compound  space group  method  result
Gd$_3$NCl$_6$  P$\bar{1}$, triclinic  r2SCAN+rVV10  volume of the conventional unit cell 473.8 Å³; number of atoms in the cell 20; volume per atom 23.69 Å³
LiMnCrF6  R3  r²SCAN  cell volume V (hexagonal axes) 332.4 Å³; number of atoms in the cell 27; volume per atom 12.31 Å³
DyFe12C6  R-3m  PBE  unit-cell volume (hexagonal axes) 536.4 Å³; number of formula units Z 3
Nb$_2$WSe$_6$  C2/m, monoclinic  r2SCAN+rVV10  volume of the unit cell 395.3 Å³; number of formula units Z 2